{"formula": "V2CAs", "sg": "P63/mmc", "xc": "r2SCAN meta-GGA", "unit cell volume [Å³]": 94.24, "number of formula units Z": 2}